[r2SCAN+U] FeCa3Ge2O8 in Pmc21: frequency of the lowest-lying optical mode = 51 cm^-1